First-principles data

We ran DFT (PBEsol) on ScAuO₂ [R3̄m] and found that its lowest zone-center optical phonon frequency (negative if imaginary) is 111.1 cm^-1, its mean clamped-ion dielectric constant is 7.619, its κl,avg (300 K) is 10.60 W m⁻¹ K⁻¹, its average κL at 300 K (isotopically pure) is 10.60 W m⁻¹ K⁻¹ and its n_avg (long-wavelength limit, mean over directions) is 2.760. We ran SevenNet-0 (machine-learned potential) on Zn₈S₆TeSe [Pm] and found that its lowest zone-center optical phonon frequency (negative if imaginary) is 58.54 cm^-1. We ran DFT (PBEsol) on Cd₃Zn₃S₂Se₄ [P3m1] (uniaxial [11̄00] strain of -0.8%) and found that its lowest zone-center optical phonon frequency (negative if imaginary) is 24.45 cm^-1. We ran MACE-MPA-0+D3(BJ) (machine-learned potential) on Ba₂GaBiO₆ [Fm3̄m] and found that its lowest zone-center optical phonon frequency (negative if imaginary) is 44.56 cm^-1. When In₃Ga₂Al₂Sb₇ [R3m] is calculated with DFT (PBEsol), the lowest zone-center optical phonon frequency (negative if imaginary) is 22.44 cm^-1. When MgCdO2 [R3m] (at 4 GPa) is calculated with AM05, the lowest zone-center optical phonon frequency (negative if imaginary) is 77.67 cm^-1. When TiCoGe [P6₃/mmc] is calculated with HSE06 hybrid DFT (remark: doubtful: a missing or small moment may come from starting with too little spin, or none), the lowest zone-center optical phonon frequency (negative if imaginary) is 135.8 cm^-1. We ran rVV10 on C4H12F2CuN20 [P4nc] and found that its lowest zone-center optical phonon frequency (negative if imaginary) is 46.30 cm^-1. When Be3ZnS3Se [R3m] is calculated with r2SCAN meta-GGA, the lowest zone-center optical phonon frequency (negative if imaginary) is 70.93 cm^-1 and the κ_lat ⊥ c at 300 K is 31.22 W m⁻¹ K⁻¹. When In₃GaP₃As [Amm2] (+1% biaxial strain parallel to (001)) is calculated with r2SCAN meta-GGA, the lowest zone-center optical phonon frequency (negative if imaginary) is 54.53 cm^-1. When LiFeF₆ [R3̄] (lattice parameters set to LiOsF₆ values) is calculated with HSE06 hybrid DFT, the lowest zone-center optical phonon frequency (negative if imaginary) is 29.26 cm^-1. When Sn₃TiS₂Se₃ [P3m1] is calculated with r2SCAN+rVV10, the lowest zone-center optical phonon frequency (negative if imaginary) is 19.33 cm^-1. We ran PET-OMAD-S (machine-learned potential) on CaIrN [P4₂/mmc] (remark: doubtful: it relaxed to a cell whose proportions differ from the given one's by over 8%) and found that its lowest zone-center optical phonon frequency (negative if imaginary) is 60.40 cm^-1. We ran r2SCAN meta-GGA on Sr₂LaAgF₈ [I4/mmm] (lattice parameters set to Ca₂LaAgF₈ values) and found that its lowest zone-center optical phonon frequency (negative if imaginary) is 97.62 cm^-1, its mean clamped-ion dielectric constant is 2.458, its n_avg (long-wavelength limit, mean over directions) is 1.568 and its birefringence n∥ − n⊥ relative to the optic axis is 0.002. We ran HSE06 hybrid DFT on Au₄AgIn [C2/m] (uniaxial [001] strain of +1.6%) and found that its lowest zone-center optical phonon frequency (negative if imaginary) is 40.64 cm^-1. When B2Al4P5As [P3m1] (-0.75% biaxial strain in the (0001) plane) is calculated with CHGNet 0.3.0 (machine-learned potential), the lowest zone-center optical phonon frequency (negative if imaginary) is 35.11 cm^-1. We ran r2SCAN meta-GGA on SrHg2Ge2 [I4/mmm] (on the lattice of SrHg2In2) and found that its lowest zone-center optical phonon frequency (negative if imaginary) is -79.91 cm^-1. We ran HSE06 hybrid DFT on Li₃YSc₂S₃Te₃ [P31m] (-0.8% biaxial strain parallel to (101̄0)) and found that its lowest zone-center optical phonon frequency (negative if imaginary) is 65.75 cm^-1. We ran PET-OMat-S (machine-learned potential) on Hf₂InGe [P4/mmm] and found that its lowest zone-center optical phonon frequency (negative if imaginary) is 52.46 cm^-1. When gallium niobate [P2₁2₁2] is calculated with PET-OMAD-S (machine-learned potential), the lowest zone-center optical phonon frequency (negative if imaginary) is 99.41 cm^-1. We ran r2SCAN meta-GGA on LaIrZn [P6̄m2] (uniaxial [11̄00] strain of +2.4%) and found that its lowest zone-center optical phonon frequency (negative if imaginary) is 62.01 cm^-1. We ran HSE06 hybrid DFT on CdHgS₂ [I4̄2d] (+0.5% biaxial strain parallel to (100)) and found that its lowest zone-center optical phonon frequency (negative if imaginary) is 35.21 cm^-1. When NiAu₅ [Cmmm] is calculated with HSE06 hybrid DFT, the lowest zone-center optical phonon frequency (negative if imaginary) is 70.58 cm^-1. When BaGe2 [P-3m1] is calculated with DFT-LDA, the lowest zone-center optical phonon frequency (negative if imaginary) is 108.5 cm^-1.